Computed values

Cu$_{3}$CoCr$_{8}$Se$_{16}$ (space group P-4m2) | r2SCAN | N(E$_{F}$) 0.35 per eV per atom
ordered Na$_{0.25}$Li$_{0.75}$NO$_{3}$ (space group R32) | r2SCAN shifted to the HSE06 gap | ordinary refractive index at 589 nm 1.77 | refractive index at 589 nm for light polarized along c 1.41